Computed values

At the r2SCAN+U level, Ni3NbO6 [#148] shows a volume of the unit cell (hexagonal axes) of 1224 Å³, a number of atoms in the cell of 120 and a volume per atom of 10.20 Å³. At the r2SCAN meta-GGA level, K2Au2ZrTe4 [C2] shows a volume of the unit cell (Z = 4) of 1244 Å³. According to r2SCAN meta-GGA, YRhInGa4 [#123] has a volume of the unit cell (7 atoms) of 132.1 Å³. According to r2SCAN+U, Ca3Cr2O7 [#139] has a volume of the unit cell (24 atoms) of 270.2 Å³ and a volume per atom of 11.26 Å³. At the r2SCAN+rVV10 level, NaSnS2 [#166] shows a volume of the unit cell (hexagonal axes, 12 atoms) of 259.6 Å³. At the DFT (PBE) level, rock-salt lead(II) telluride [#225] shows a volume of the unit cell (8 atoms) of 282.4 Å³. At the r2SCAN meta-GGA level, TmCoB [P4/nmm] shows a volume of the unit cell of 89.70 Å³, a number of atoms in the cell of 6 and a volume per atom of 14.95 Å³. According to r2SCAN meta-GGA, Ti2Fe3Pt4 [#12] has a volume of the unit cell of 257.8 Å³ and a number of formula units Z of 2. According to r2SCAN meta-GGA, Rb2NpF6 [P-31m] has a volume of the unit cell (9 atoms) of 197.1 Å³. At the GFN1-xTB (tight binding) level, In7P4As3 [Cm] shows a volume of the unit cell (Z = 2) of 760.4 Å³. According to r2SCAN meta-GGA, Ni4Ir [#139] has a volume of the unit cell of 114.7 Å³ and a number of atoms in the cell of 10. According to Stillinger-Weber (force field), CdHgSe2 [#160] has a volume of the unit cell (hexagonal axes) of 335.0 Å³, a number of formula units Z of 3 and a volume per atom of 27.91 Å³.